First-principles data

With r2SCAN+U, we obtain for monoclinic TiMnSm2O6 [P2_1/c] an energy of a vacancy of O in a face of 5.56 eV.